{"compound": "SmCuSn", "space_group": "P63/mmc", "method": "r2SCAN meta-GGA", "remark": "4f levels left out", "energy above the ground-state hull [meV/atom]": 38, "total DOS at the Fermi energy [per eV per atom]": 0.26, "unrenormalised electronic heat capacity coefficient [mJ/(mol K²)]": 1.83, "theoretical density [g/cm³]": 8.06, "formation energy with SOC [eV atom⁻¹]": -0.647}
{"compound": "MnPt15Zn4", "space_group": "P4/mmm", "method": "r2SCAN meta-GGA", "energy above the ground-state hull [meV/atom]": 0.0, "E_coh per atom [eV atom⁻¹]": 5.11, "total DOS at the Fermi energy [per eV per atom]": 0.80, "unrenormalised electronic heat capacity coefficient [mJ/(mol K²)]": 37.6, "theoretical density [g/cm³]": 18.19, "formation energy with SOC [eV atom⁻¹]": -0.372}
{"compound": "Ru", "experiment": "Sommerfeld coefficient 3 mJ/(mol K²)", "method": "PBEsol+DMFT", "Sommerfeld constant [mJ/(mol K²)]": 2.220}
{"compound": "Mg₂Te₂O₇", "space_group": "Cm", "method": "r2SCAN meta-GGA", "Cv (T = 50 K) [J/(mol K)]": 34, "Cv (T = 100 K) [J/(mol K)]": 85, "Cv (T = 200 K) [J/(mol K)]": 160, "Cv (T = 298 K) [J/(mol K)]": 202, "Cv (T = 600 K) [J/(mol K)]": 251, "Cv (T = 1000 K) [J/(mol K)]": 265}
{"compound": "Y₆AuBi₂", "space_group": "P6̄2m", "method": "r2SCAN+rVV10", "energy above the ground-state hull [meV/atom]": 0.0, "E_coh per atom [eV atom⁻¹]": 4.65, "total DOS at the Fermi energy [per eV per atom]": 0.57, "unrenormalised electronic heat capacity coefficient [mJ/(mol K²)]": 12.06, "theoretical density [g/cm³]": 7.41, "formation energy with SOC [eV atom⁻¹]": -0.757}
{"compound": "BaLa₂O₄", "space_group": "Cmcm", "method": "r2SCAN meta-GGA", "Cv (T = 50 K) [J/(mol K)]": 40.6, "Cv (T = 100 K) [J/(mol K)]": 88.9, "Cv (T = 200 K) [J/(mol K)]": 137.9, "Cv (T = 298 K) [J/(mol K)]": 155.4, "Cv (T = 600 K) [J/(mol K)]": 169.4, "Cv (T = 1000 K) [J/(mol K)]": 172.9}
{"compound": "NiRh₅Ga₆", "space_group": "C2/m", "method": "r2SCAN meta-GGA", "energy above the ground-state hull [meV/atom]": 27, "E_coh per atom [eV atom⁻¹]": 4.72, "total DOS at the Fermi energy [per eV per atom]": 0.29, "unrenormalised electronic heat capacity coefficient [mJ/(mol K²)]": 8.3, "theoretical density [g/cm³]": 10.29}
{"compound": "amorphous zirconium-yttrium (67 at.% Zr and 33 at.% Y)", "method": "r2SCAN meta-GGA", "remark": "a learned potential made the glass; some cells are partly ordered", "D(E_F) [per eV per atom]": 1.2, "bare linear-in-T coefficient of the electronic specific heat [×10⁻⁴ k_B/K per atom]": 3.4}
{"compound": "Ni(BrO₃)₂", "space_group": "P2₁", "method": "harmonic phonons (r2SCAN+U, with PBEsol+U's Born charges)", "high-to-low edge ratio of the lowest vibrational band gap in r2SCAN with a Hubbard U correction (1 if no gap exists)": 1.18, "zero-point energy (r2SCAN+U) [meV/atom]": 66.2, "r2SCAN+U vibrational entropy S_vib at 298 K [J/(mol K)]": 200.7, "vibrational heat capacity C_v at 298 K from r2SCAN+U harmonic phonons [J/(mol K)]": 171.0}
{"compound": "amorphous Ca₃Al₂", "method": "r2SCAN meta-GGA", "remark": "a learned potential made the glass", "vibrational entropy at 300 K [k_B per atom]": 4.34, "zero-point energy [meV/atom]": 28.8}
{"compound": "Na₂Mn₂SiSe₆", "space_group": "C2/m", "method": "r2SCAN meta-GGA", "energy above the ground-state hull [meV/atom]": 71, "E_coh per atom [eV atom⁻¹]": 3.43, "total DOS at the Fermi energy [per eV per atom]": 0.20, "unrenormalised electronic heat capacity coefficient [mJ/(mol K²)]": 5.3, "theoretical density [g/cm³]": 4.40}
{"compound": "Ca₂Pd₄Bi₃", "space_group": "Cmce", "method": "r2SCAN meta-GGA", "energy above the ground-state hull [meV/atom]": 48, "E_coh per atom [eV atom⁻¹]": 3.63, "total DOS at the Fermi energy [per eV per atom]": 0.34, "unrenormalised electronic heat capacity coefficient [mJ/(mol K²)]": 7.20, "theoretical density [g/cm³]": 9.23, "formation energy with SOC [eV atom⁻¹]": -0.546}